Calculated properties

compound, space group, system, method, lowest zone-center optical phonon frequency (negative if imaginary) [cm^-1]
CdAt2, R-3m, at 1.5 GPa, optB88-vdW, 41.26